Calculated properties

- C7H3Br2N [C2/m]: r²SCAN+rVV10 shifted to the HSE06 gap direct absorption onset at α = 1 μm⁻¹ 4.18 eV, calculated excess of the optical onset over the energy gap 0.05 eV, direct absorption onset at α = 10 μm⁻¹ 4.26 eV, α_dir(589 nm) 0.00 per μm, ideal solar conversion efficiency of a 0.5 micron thick PV cell without phonon-assisted absorption 0.0 %
- rhombohedral BaSrSe2O6 [R-3, No. 148]: MACE-MPA-0+D3(BJ) (machine-learned potential) Voigt–Reuss–Hill shear modulus 19.68 GPa, Young's modulus E in the Hill approximation 52.16 GPa, elastic modulus C11 91.43 GPa, elastic modulus C12 43.98 GPa, elastic modulus C13 38.04 GPa, elastic modulus C33 50.76 GPa
- BaLaCu10 [Pmmm]: r²SCAN D(EF) 0.48 per eV per atom
- orthorhombic PbPdO2 [Imma, No. 74]: HSE calculated lowest direct bandgap 1.58 eV, calculated band gap with SOC 0.94 eV, calculated min. direct gap (incl. SOC) 1.47 eV
- Ba2AgGe [P21/m]: r²SCAN volume per atom 35.1 A^3/atom
- triclinic KP15 [P-1, No. 2]: r²SCAN+rVV10 electron m* at 20° relative to [1−10] 0.61 m_e, electron m* at 20° relative to [111] 1.3 m_e, electron m* at 15° relative to [11−1] 1.9 m_e
- orthorhombic Cu2SiS3 [Cmc21, No. 36], S 2p3/2 photoelectron line: HSE BE relative to the VBM 161.79 eV
- rhombohedral CaNiCu2 [R3m, No. 160]: r²SCAN volume per atom 17.4 A^3/atom
- monoclinic Na2ZnGeO4 [Pc, No. 7]: r²SCAN BTE-calculated LTC along the a axis at room temperature using r2SCAN 6.72 W m-1 K-1, b-axis lattice thermal conductivity at room temperature from the Boltzmann transport equation with r2SCAN 5.07 W m-1 K-1, c-axis lattice thermal conductivity at room temperature from the Boltzmann transport equation with r2SCAN 7.34 W m-1 K-1, Λ50 at room temperature (phonon BTE, r2SCAN) 57.4 nm, average lattice thermal conductivity κL at room temperature without isotope scattering (Boltzmann transport equation, r2SCAN) 6.53 W m-1 K-1, four-phonon (4ph) share of scattering among the phonons responsible for heat transport at room temperature from the Peierls–Boltzmann equation in r2SCAN 9.0 %
- tetragonal Ca2HfSe4 [I4/mmm, No. 139]: SevenNet-l3i5 (machine-learned potential) E_form -1.47 eV/atom
- tetragonal SrCuF4 [I4/mcm, No. 140]: r²SCAN bulk modulus K 74 GPa
- tetragonal In4As3S [I-42m, No. 121]: r²SCAN+rVV10 modulus of rigidity (G) 12.1 GPa, Young's modulus E 33.8 GPa, Poisson's ratio 0.39, crystal density 5.19 g/cm³, bulk modulus of elasticity 53.0 GPa, universal anisotropy index A^U 0.07
- monoclinic AuCoS2 [P2/c, No. 13], (010) facet, d_slab = 9.9 Å: MACE-MPA-0 (machine-learned potential) γ_surf 0.52 J m-2
- monoclinic IrSbP [P21/c, No. 14], -1.5% isotropic strain within the (001) plane: GGA-PBEsol (remark: without LO-TO splitting) highest-frequency Γ mode without LO–TO splitting 482 1/cm
- Ru2Rh3Al5 [P4/mmm]: GGA-PBEsol lowest zone-centre optic mode frequency (negative when imaginary) 81.21 1/cm, basal-plane ρe-ph at room temperature 5.803 uOhm cm, c-axis ρe-ph at room temperature 5.874 uOhm cm, EPC constant λ 0.169, electron mean free path λ (300 K) 28.87 nm
- orthorhombic ordered Mg0.25Zn0.75Ag [Pmm2, No. 25]: r²SCAN CIE 1976 lightness 85, CIELAB a* 4, color parameter b* 1, CIELAB chroma C* 5
- orthorhombic NbMnGa [Imma, No. 74]: r²SCAN (remark: metallic, and in good metals electrons carry most of the heat) ratio of bulk modulus to shear modulus 1.39, vl 5.93 km s⁻¹, sound velocity vT (shear mode) 3.59 km s⁻¹, average sound velocity 3.97 km s⁻¹, Debye temperature (ΘD) 478 K, amorphous limit of the lattice thermal conductivity 1.2 W m-1 K-1
- Pm-3m RuAl(100) on C2/c Bi2Se3O10(11-1): r²SCAN+rVV10 (remark: this method failed a lab check: work of separation) W_sep 2.15 J m-2
- monoclinic Sr3Al2P4 [C2/c, No. 15], native P interstitial (P_i), in the growth limit that most favours this defect: r²SCAN with HSE06 band edges formation energy E_f of the defect with charge +1 for a Fermi level at the top of the valence band 0.93 eV, formation energy E_f of the defect with charge 0 for a Fermi level at the top of the valence band 1.45 eV, formation energy E_f of the defect with charge -1 for a Fermi level at the top of the valence band 2.40 eV
- tetragonal MoCoPd2 [P4/mmm, No. 123]: MACE-MPA-0 (machine-learned potential) elastic modulus C44 110.2 GPa, isotropic Poisson ratio (VRH) 0.286, polycrystalline P-wave velocity 5.688 km s⁻¹, speed of sound (shear waves, polycrystal) 3.112 km s⁻¹, Debye temperature (elastic) 428.0 K
- monoclinic Co2NiAl3 [C2/m, No. 12], -3% isotropic strain within the (001) plane: GGA-PBEsol lowest zone-centre optic mode frequency (negative when imaginary) 182.3 1/cm
- tetragonal Ru2Pt [I4/mmm, No. 139]: r²SCAN room-temperature resistivity 8.1 uOhm cm
- fergusonite-type EuTaO4: r²SCAN Eu RMS displacement per axis at 0 K 0.030 Å, Ta RMS displacement per axis at 0 K 0.027 Å, O RMS displacement per axis at 0 K 0.055 Å
- baddeleyite (ZrO2), N–vacancy complex (N_O–Vac_O): PBE0 (remark: N_O–v_O(+6) may not be converged) trap level Et − Ev (4+/6+) 1.66 eV